formula; space group; functional; binding energy of the indirect exciton with lattice screening [eV]; ground-state exciton binding energy including lattice screening [eV]; radius aX of the lowest-lying exciton (lattice polarisation included) [Å]; relative decrease in exciton binding energy from phonon screening (lowest exciton, direct or indirect) [%]; ħω_ph at 90% of cumulative ionic screening [meV]
Ba3Sn2O7; I4/mmm; r2SCAN+rVV10; 0.0491; 0.0491; 9.5; 81; 87